r2SCAN+rVV10 gives Tl2IF5 (P-1) a unit cell volume of 151.4 Å³ and a number of atoms in the cell of 8.
HISS gives Hf3Al2B4 (R32, #155) a unit cell volume (hexagonal axes, Z = 3) of 331.1 Å³.
r²SCAN predicts that TaCuSi2 (P4/nmm) has a unit cell volume of 111.0 Å³ and a number of formula units Z of 2.
SCAN gives BaPt2Cu4 (I4/mmm) a unit cell volume (Z = 2) of 220.5 Å³.
r²SCAN gives KCd2P3O10 (P21/m, #11) a unit cell volume of 418.9 Å³ and a number of formula units Z of 2.
MACE-MPA-0 (machine-learned potential) predicts that half-Heusler TaFeSb has a unit cell volume (12 atoms) of 206.0 Å³.
r2SCAN+rVV10 gives TiVMoCo (Imm2, #44) a unit cell volume (Z = 2) of 107.0 Å³ and a volume per atom of 13.37 Å³.
PET-MAD-S 1.6 (machine-learned potential) gives CsKIn2Pb2 (P4mm) a unit cell volume of 228.0 Å³ and a number of formula units Z of 1.
MACE-MPA-0+D3(BJ) (machine-learned potential) gives InGaSSe (R3m, #160) a unit cell volume (hexagonal axes) of 313.8 Å³ and a number of formula units Z of 3.
SevenNet-0 (machine-learned potential) predicts that L21 Co2FeSn has a unit cell volume of 210.4 Å³ and a number of formula units Z of 4.
r2SCAN+rVV10 predicts that NdFe2Al (Pmma, #51) has a unit cell volume (Z = 2) of 145.2 Å³.
GGA-PBEsol gives CdZrCSe (P3m1, #156) a unit cell volume of 87.18 Å³ and a number of atoms in the cell of 4.
GGA-PBEsol gives GaScO3 (R3c, #161) a unit cell volume (hexagonal axes, Z = 6) of 318.6 Å³.
GGA-PBEsol gives PbSnCdSe3 (C2, #5) a unit cell volume (12 atoms) of 307.7 Å³ and a volume per atom of 25.64 Å³.
r²SCAN predicts that La4O4S3 (Amm2, #38) has a unit cell volume of 442.0 Å³, a number of atoms in the cell of 22 and a volume per atom of 20.09 Å³.
PET-MAD-S 1.6 (machine-learned potential) predicts that PdZn3 (P63/mmc) has a unit cell volume (8 atoms) of 111.1 Å³.